Compound	Space group	Functional	Remark	Result
AgGa₂Zr₇	No. 123	PBEsol	-	unit cell volume 393.0 Å³; number of atoms in the cell 20
CuO₇Sc₄	No. 12	MACE-MPA-0 (machine-learned potential)	-	cell volume V (24 atoms) 271.4 Å³
Al₃GaN₄	No. 166	PET-MAD-S 1.6 (machine-learned potential)	-	conventional cell volume (hexagonal axes) 204.5 Å³; number of formula units Z 3
F₆InSb	No. 148	HSE06	doubtful: it relaxed to a cell whose proportions differ from the given one's by over 8%	conventional cell volume (hexagonal axes) 460.2 Å³; number of formula units Z 3
AuLa	No. 62	r2SCAN	-	volume of the unit cell (8 atoms) 220.7 Å³
AlSnV₆	No. 143	PBEsol	-	volume of the conventional unit cell 338.7 Å³; number of atoms in the cell 24
CaGaIr	No. 62	PBE	-	unit cell volume (Z = 4) 235.9 Å³
NiV2Se6	C2/m	rVV10	-	unit-cell volume (18 atoms) 370.9 Å³
monoclinic cobalt diantimonide	No. 14	PBE	-	unit cell volume 244.9 Å³; number of formula units Z 4
Al₅Mo	No. 167	MACE-MPA-0 (machine-learned potential)	-	unit cell volume (hexagonal axes, 36 atoms) 545.5 Å³; volume per atom 15.15 Å³
Ag3AlB8	P6/mmm	r2SCAN	-	unit-cell volume (Z = 1) 120.6 Å³
HgZnS2	Pna21	HSE06	-	unit cell volume (16 atoms) 363.6 Å³
IrMg₂RhZn₄	No. 38	PBEsol	-	unit-cell volume 256.1 Å³; number of atoms in the cell 16
MoSSe	No. 6	PET-OMat-S+D3(BJ) (machine-learned potential)	-	unit-cell volume (Z = 4) 222.8 Å³
CCaGaRu₂	No. 63	r2SCAN	-	volume of the conventional unit cell 316.2 Å³; number of atoms in the cell 20; volume per atom 15.81 Å³
AcRb₂Te₄Y	No. 10	PET-MAD-S 1.6 (machine-learned potential)	-	unit cell volume (8 atoms) 322.5 Å³; volume per atom 40.32 Å³
BaI₃Sr	No. 36	r²SCAN+rVV10	-	cell volume V 1672 Å³; number of formula units Z 8
OSeTa	No. 31	PBEsol	-	unit cell volume 99.34 Å³; number of atoms in the cell 6
Ca4Al6O13	I-43m	r2SCAN	-	unit cell volume 680.3 Å³; number of formula units Z 2
ordered In₀.₇₅Ga₀.₂₅N	No. 215	SCAN+rVV10	-	unit-cell volume (8 atoms) 114.7 Å³
YNiC2	Amm2	PET-OMat-S (machine-learned potential)	-	unit cell volume 97.49 Å³; number of formula units Z 2; volume per atom 12.19 Å³
Na3Sr3P2Sb	P-62m	LDA	-	cell volume 230.2 Å³; number of atoms in the cell 9
TlKF2	R-3m	LDA	-	volume of the conventional unit cell (hexagonal axes, 12 atoms) 220.0 Å³
S₄SrW	No. 88	PBE0+SOC	-	conventional cell volume 637.7 Å³; number of formula units Z 4
AsCl₂PTe₂	No. 8	PET-MAD-S 1.6+D3(BJ) (machine-learned potential)	-	unit cell volume (Z = 4) 635.0 Å³
Cu₃N₃Nb₂S	No. 63	r²SCAN+rVV10	-	cell volume (36 atoms) 416.5 Å³
TiVCo2	Pmm2	PET-OMAD-S (machine-learned potential)	-	volume of the conventional unit cell (Z = 1) 47.86 Å³; volume per atom 11.97 Å³
Ti2Sn3C5	P3m1	PET-MAD-S 1.6 (machine-learned potential)	-	unit cell volume (Z = 1) 146.6 Å³
BeCa₇La₁₆O₄₈Sn₈	No. 1	r2SCAN	-	cell volume V (Z = 1) 1144 Å³
SiAl7	P4/mmm	optB86b-vdW	-	volume of the unit cell (Z = 1) 129.5 Å³
HfZrS	Imm2	PBEsol	-	unit cell volume (Z = 8) 462.4 Å³
L12 Ir₃Zr	No. 221	PBEsol	-	unit cell volume (Z = 1) 60.92 Å³; volume per atom 15.23 Å³